Computed values

tetragonal MgGa8 (space group I4/mmm, No. 139) by SevenNet-l3i5 (machine-learned potential) (remark: doubtful: it relaxed to a cell whose proportions differ from the given one's by over 8%) → volume of the unit cell (Z = 2) 342.2 Å³
orthorhombic Mn2IrCo2PdAl2 (space group Imma, No. 74) by DFT-PBEsol → volume of the unit cell 403.9 Å³, number of atoms in the cell 32